Calculated properties

HSE06 + SOC predicts that Au3P11 (space group Cm) has an intrinsic electrical conductivity divided by the relaxation time at 600 K of 0.00020 ×10¹⁸ per Ω m s and an intrinsic electrical conductivity divided by the relaxation time at 900 K of 0.011 ×10¹⁸ per Ω m s.
DFT-r2SCAN predicts that Rb3Sr2RhO6 (space group C2/m) has a site-resolved magnetic moment (Rh) of 0.97 Bohr magnetons.